Ga$_3$Al$_3$N$_5$Sb (Cm) was studied in PBE+D4, where its conventional cell volume equals 320.6 Å³, its number of formula units Z equals 2 and its volume per atom equals 13.36 Å³.
Within SevenNet-l3i5 (machine-learned potential), Zr$_2$CuSn (P4/mmm) is found to have a conventional cell volume of 79.51 Å³ and a number of atoms in the cell of 4.
Within r2SCAN+U, K$_2$NiMnCl$_6$ (P4/mmm) is found to have a conventional cell volume (Z = 1) of 238.5 Å³.
Ag2Al (I4/mmm) was studied in r²SCAN, where its conventional cell volume equals 98.07 Å³, its number of atoms in the cell equals 6 and its volume per atom equals 16.35 Å³.
Within GGA-PBEsol, Mg2SnGeO6 (C2/m) is found to have a conventional cell volume of 201.1 Å³, a number of formula units Z of 2 and a volume per atom of 10.05 Å³.
Within GGA-PBEsol, Yb2ReOs3 (P63/mmc) is found to have a conventional cell volume of 207.0 Å³ and a number of atoms in the cell of 12.
MgCd$_2$S$_3$ (P3m1) was studied in GGA-PBE, where its conventional cell volume equals 150.6 Å³ and its number of formula units Z equals 1.
Within r²SCAN, TiP-type zirconium monoarsenide is found to have a conventional cell volume of 163.9 Å³ and a number of atoms in the cell of 8.
V$_2$Nb$_2$O$_7$ (C2/m) was studied in GGA-PBEsol (remark: doubtful), where its conventional cell volume equals 277.3 Å³, its number of atoms in the cell equals 22 and its volume per atom equals 12.61 Å³.
Within MACE-MPA-0 (machine-learned potential), YbNiIn$_2$ (Cmcm) is found to have a conventional cell volume (Z = 4) of 345.1 Å³ and a volume per atom of 21.57 Å³.
Ag$_3$AlGa$_2$S$_6$ (P31m) was studied in r²SCAN, where its conventional cell volume equals 224.1 Å³ and its number of formula units Z equals 1.
Within MS0, Pd$_4$GeSi (P4/mmm) is found to have a conventional cell volume of 93.34 Å³ and a number of formula units Z of 1.